Simulation summary

PBE predicts that KSbS2 in C2/c has a unit-cell volume of 498.3 Å³ and a number of atoms in the cell of 16.
SevenNet-0 (machine-learned potential) predicts that Sr₂TiBiO₆ (strontium titanium bismuth oxide) in P4/mmm has a unit cell volume of 144.7 Å³ and a number of atoms in the cell of 10.
r2SCAN predicts that V₃N₂ (vanadium nitride) in R-3c has a unit cell volume (hexagonal axes, 30 atoms) of 291.3 Å³ and a volume per atom of 9.710 Å³.
PBEsol predicts that KPtS₆I in P312 has a volume of the unit cell (9 atoms) of 242.8 Å³.